First-principles data

r²SCAN with HSE06 band edges predicts that tin replacing bismuth (SnBi) in Bi$_2$O$_2$(SO$_4$) [C2/c] has a zero phonon line (electron capture at charge 0) of 2.18 eV, a relaxation energy (electron capture at charge 0) of 1.26 eV, a mean phonon energy (electron capture at charge 0) of 52 meV, a lower bound on the Huang Rhys factor (electron capture at charge 0) of 24.3, a classical barrier to nonradiative capture (electron capture at charge 0) of 0.17 eV and an emission peak if radiative (electron capture at charge 0) of 0.92 eV.
r²SCAN with HSE06 band edges gives an oxygen-site vacancy (VO) in SrTeO$_4$ [Pbcn] (Wyckoff 8d, x = 0.21, y = 0.33, z = 0.13) (remark: further charges may be stable) a zero phonon line (electron capture at charge +1) of 2.62 eV, a relaxation energy (electron capture at charge +1) of 1.37 eV, a mean phonon energy (electron capture at charge +1) of 55 meV, a lower bound on the Huang Rhys factor (electron capture at charge +1) of 24.8, a classical barrier to nonradiative capture (electron capture at charge +1) of 0.29 eV and an emission peak if radiative (electron capture at charge +1) of 1.25 eV.
r²SCAN with HSE06 band edges gives nitrogen replacing oxygen (NO) in PdSeO$_4$ [C2/c] (Wyckoff site 8f, x = 0.02, y = 0.23, z = 0.08) a zero phonon line (hole capture at charge -1) of 2.37 eV, a relaxation energy (hole capture at charge -1) of 0.40 eV, a mean phonon energy (hole capture at charge -1) of 63 meV, a lower bound on the Huang Rhys factor (hole capture at charge -1) of 6.3, a classical barrier to nonradiative capture (hole capture at charge -1) of 2.46 eV and an emission peak if radiative (hole capture at charge -1) of 1.97 eV.
r²SCAN with HSE06 band edges predicts that interstitial tantalum (Ta$_\text{i}$) in SnTa$_2$O$_6$ (tin tantalum oxide) [C2/c] has a zero phonon line (hole capture at charge +4) of 1.79 eV, a relaxation energy (hole capture at charge +4) of 0.64 eV, a mean phonon energy (hole capture at charge +4) of 58 meV, a lower bound on the Huang Rhys factor (hole capture at charge +4) of 11.1 and an emission peak if radiative (hole capture at charge +4) of 1.14 eV.